First-principles data

formula, space group, functional, birefringence, refractive index, expt.
Sb2O3 (antimony sesquioxide), "P42/nmc, #137", "r2SCAN, of the electrons alone, at long wavelengths", 0.104, 2.340, "Sb2O3 (cubic, Fd-3m): refractive index 2.087 (at 589 nm, 298 K); Sb2O3 (valentinite, Pccn): size of the birefringence 0.17 (single crystal)"